1. orthorhombic FePd3Cu in Cmcm, orthorhombic, (010) surface, 8.9 Å film: r2SCAN+rVV10 DOS within ~0.2 eV of EF 0.393 states/eV per atom, spin polarization ratio near the Fermi energy -33.73 %, max. atomic spin moment ms 3.562 μ_B
2. monoclinic BaAg2PdF6 in C2/m, monoclinic, silver-site strontium: r2SCAN with HSE06 band edges (remark: further charges may be stable) ZPL position for hole capture by a center of charge 0 1.75 eV, classical energy barrier for hole capture by multiphonon emission at charge 0 0.03 eV